Computed values

When BaYGe4N7 (P63mc) is calculated with HSE06 hybrid DFT, the ion-clamped dielectric constant is 5.21, the refractive index is 2.28, the birefringence δ is 0.006, the electronic zero-frequency reflectivity R(0) is 0.153 and the αe is 24.5 Å³ per formula unit.
When AgPd2F5 (C2/m) is calculated with HSE06 hybrid DFT, the ion-clamped dielectric constant is 3.23, the refractive index is 1.80, the birefringence δ is 0.070, the electronic zero-frequency reflectivity R(0) is 0.081 and the αe is 11.7 Å³ per formula unit.
When Ge2OF2 (C2/m) is calculated with r2SCAN and r2SCAN+rVV10 (remark: has imaginary modes), the ion-clamped dielectric constant is 3.68, the refractive index is 1.92, the birefringence δ is 0.091, the electronic zero-frequency reflectivity R(0) is 0.099, the αe is 8.89 Å³ per formula unit and the highest polar LO phonon frequency is 678 cm-1.
When Y2SiO4S (Pbcm) is calculated with HSE06 hybrid DFT, the ion-clamped dielectric constant is 4.10, the refractive index is 2.03, the birefringence δ is 0.035, the electronic zero-frequency reflectivity R(0) is 0.115 and the αe is 13.6 Å³ per formula unit.
When Ra3SiO (Pnma) is calculated with r2SCAN meta-GGA, the ion-clamped dielectric constant is 13.80, the frequency of the lowest-lying optic mode at the zone centre is 29 cm-1, the maximum zone-center phonon frequency with LO-TO splitting is 276 cm-1 and the mean polar phonon frequency is 100 cm-1.
We ran r2SCAN meta-GGA on ScSbO4 (Cmmm) and found that its ion-clamped dielectric constant is 4.14, its ionic contribution to the dielectric constant is 9.36, its refractive index is 2.04, its birefringence δ is 0.185, its electronic zero-frequency reflectivity R(0) is 0.116 and its αe is 8.69 Å³ per formula unit.
We ran r2SCAN+U and HSE06 on BaWF7 (P21/m) (remark: has imaginary modes) and found that its ion-clamped dielectric constant is 2.42, its refractive index is 1.55, its birefringence δ is 0.029, its electronic zero-frequency reflectivity R(0) is 0.047, its αe is 9.94 Å³ per formula unit and its highest polar LO phonon frequency is 656 cm-1.
When Ge4SeS3 (Pm) is calculated with r2SCAN and r2SCAN+rVV10 (remark: has imaginary modes), the ion-clamped dielectric constant is 12.3, the refractive index is 3.51, the birefringence δ is 1.688, the electronic zero-frequency reflectivity R(0) is 0.310, the αe is 35.0 Å³ per formula unit and the highest polar LO phonon frequency is 324 cm-1.
We ran r2SCAN and r2SCAN+rVV10 on SnBSe3 (P1) and found that its ion-clamped dielectric constant is 9.37, its ionic contribution to the dielectric constant is 9.03, its refractive index is 3.06, its birefringence δ is 0.954, its electronic zero-frequency reflectivity R(0) is 0.258 and its αe is 21.7 Å³ per formula unit.
We ran HSE06 hybrid DFT on KCu3Te2 (C2/m) and found that its ion-clamped dielectric constant is 7.05, its refractive index is 2.66, its birefringence δ is 0.436, its electronic zero-frequency reflectivity R(0) is 0.205 and its αe is 22.6 Å³ per formula unit.
When Mn5CrO12 (C2/m) is calculated with HSE06 hybrid DFT, the ion-clamped dielectric constant is 6.45, the refractive index is 2.54, the birefringence δ is 1.110, the electronic zero-frequency reflectivity R(0) is 0.189 and the αe is 29.0 Å³ per formula unit.
When AgGaTeS (I212121) is calculated with HSE06 hybrid DFT, the ion-clamped dielectric constant is 7.25, the refractive index is 2.69, the birefringence δ is 0.065, the electronic zero-frequency reflectivity R(0) is 0.210 and the αe is 16.3 Å³ per formula unit.
We ran HSE06 hybrid DFT on CaAgScSe3 (P21/m) and found that its ion-clamped dielectric constant is 7.32, its refractive index is 2.71, its birefringence δ is 0.145, its electronic zero-frequency reflectivity R(0) is 0.212 and its αe is 22.4 Å³ per formula unit.
When MnTi2GeO6 (R3) is calculated with HSE06 hybrid DFT, the ion-clamped dielectric constant is 5.88, the refractive index is 2.42, the birefringence δ is 0.186, the electronic zero-frequency reflectivity R(0) is 0.173 and the αe is 17.3 Å³ per formula unit.
When AgTaF6 (P-31c) is calculated with HSE06 hybrid DFT, the ion-clamped dielectric constant is 2.19, the refractive index is 1.48, the birefringence δ is 0.028, the electronic zero-frequency reflectivity R(0) is 0.037 and the αe is 8.85 Å³ per formula unit.
We ran r2SCAN meta-GGA on chalcopyrite CuAlSe2 (I-42d) and found that its ion-clamped dielectric constant is 6.96, its ionic contribution to the dielectric constant is 1.90, its refractive index is 2.64, its birefringence δ is 0.013, its electronic zero-frequency reflectivity R(0) is 0.203 and its αe is 13.7 Å³ per formula unit. As measured, it has an electronic permittivity of 6.3 (chalcopyrite, from refractive index squared) and a refractive index of 2.6 (chalcopyrite).
We ran HSE06 hybrid DFT on Na2MoO2F4 (P21/c) and found that its ion-clamped dielectric constant is 2.18, its refractive index is 1.48, its birefringence δ is 0.068, its electronic zero-frequency reflectivity R(0) is 0.037 and its αe is 8.58 Å³ per formula unit.
We ran HSE06 hybrid DFT on spinel MgGa2O4 (Fd-3m) and found that its ion-clamped dielectric constant is 3.32, its refractive index is 1.82, its birefringence δ is 0.000, its electronic zero-frequency reflectivity R(0) is 0.085 and its αe is 7.54 Å³ per formula unit. As measured, it has a refractive index of 1.869 (spinel, single crystal, at 800 nm, ellipsometry).
We ran HSE06 hybrid DFT on rock-salt KH and found that its ion-clamped dielectric constant is 2.56, its refractive index is 1.60, its birefringence δ is 0.000, its electronic zero-frequency reflectivity R(0) is 0.053 and its αe is 3.71 Å³ per formula unit. In experiments on it, the refractive index is 1.453 (at 589 nm, 298 K).
We ran r2SCAN meta-GGA on AlZrSbO6 (P42nm) and found that its ion-clamped dielectric constant is 4.04, its ionic contribution to the dielectric constant is 12.3, its refractive index is 2.01, its birefringence δ is 0.115, its electronic zero-frequency reflectivity R(0) is 0.112 and its αe is 12.0 Å³ per formula unit.
When SrBi2B4O10 (P-1) is calculated with HSE06 hybrid DFT, the ion-clamped dielectric constant is 3.47, the refractive index is 1.86, the birefringence δ is 0.087, the electronic zero-frequency reflectivity R(0) is 0.091 and the αe is 22.6 Å³ per formula unit.
We ran r2SCAN and r2SCAN+rVV10 on Bi3AsS3 (P21/m) (remark: has imaginary modes) and found that its ion-clamped dielectric constant is 24.1, its refractive index is 4.91, its birefringence δ is 1.848, its electronic zero-frequency reflectivity R(0) is 0.438, its αe is 40.1 Å³ per formula unit and its highest polar LO phonon frequency is 301 cm-1.
We ran r2SCAN meta-GGA on NaYP2S6 (P-1) and found that its ion-clamped dielectric constant is 4.89, its ionic contribution to the dielectric constant is 4.69, its refractive index is 2.21, its birefringence δ is 0.210, its electronic zero-frequency reflectivity R(0) is 0.142 and its αe is 30.6 Å³ per formula unit.
When BaTe2O6 (Cmcm) is calculated with HSE06 hybrid DFT, the ion-clamped dielectric constant is 3.95, the refractive index is 1.99, the birefringence δ is 0.248, the electronic zero-frequency reflectivity R(0) is 0.109 and the αe is 15.7 Å³ per formula unit.
When C12H6N4O2Zn (Pc) is calculated with HSE06 hybrid DFT, the ion-clamped dielectric constant is 3.20, the refractive index is 1.79, the birefringence δ is 0.540, the electronic zero-frequency reflectivity R(0) is 0.080 and the αe is 26.2 Å³ per formula unit.
We ran HSE06 hybrid DFT on BiTiSbO6 (P312) and found that its ion-clamped dielectric constant is 4.99, its refractive index is 2.23, its birefringence δ is 0.064, its electronic zero-frequency reflectivity R(0) is 0.146 and its αe is 16.0 Å³ per formula unit.
We ran HSE06 hybrid DFT on Sr2CoIrO6 (P-1) and found that its ion-clamped dielectric constant is 6.64, its refractive index is 2.58, its birefringence δ is 0.205, its electronic zero-frequency reflectivity R(0) is 0.194 and its αe is 19.2 Å³ per formula unit.
When Ba2ZnSi2O7 (C2/c) is calculated with r2SCAN meta-GGA, the ion-clamped dielectric constant is 2.99, the ionic contribution to the dielectric constant is 6.01, the refractive index is 1.73, the birefringence δ is 0.023, the electronic zero-frequency reflectivity R(0) is 0.072 and the αe is 17.0 Å³ per formula unit.
We ran r2SCAN+U and HSE06 on MgCoF6 (R-3) and found that its ion-clamped dielectric constant is 2.62, its ionic contribution to the dielectric constant is 2.69, its refractive index is 1.62, its birefringence δ is 0.012, its electronic zero-frequency reflectivity R(0) is 0.056 and its αe is 7.49 Å³ per formula unit.
When ZnAlAsSe (R3m) is calculated with HSE06 hybrid DFT, the ion-clamped dielectric constant is 7.07, the refractive index is 2.66, the birefringence δ is 0.011, the electronic zero-frequency reflectivity R(0) is 0.206 and the αe is 14.6 Å³ per formula unit.
We ran HSE06 hybrid DFT on Bi5Al3Cl12 (R-3c) and found that its ion-clamped dielectric constant is 3.97, its refractive index is 1.99, its birefringence δ is 0.112, its electronic zero-frequency reflectivity R(0) is 0.110 and its αe is 70.6 Å³ per formula unit.
When Ba4ZrSe6 (R-3c) is calculated with r2SCAN and r2SCAN+rVV10, the ion-clamped dielectric constant is 6.19, the ionic contribution to the dielectric constant is 10.8, the refractive index is 2.49, the birefringence δ is 0.003, the electronic zero-frequency reflectivity R(0) is 0.182 and the αe is 52.6 Å³ per formula unit.